compound; symmetry; functional; bulk modulus K [GPa]
ordered Ta0.25Nb0.75Zn2; P3m1, no. 156; r2SCAN; 158
C10H6Br6N2O2; P-1; rVV10; 12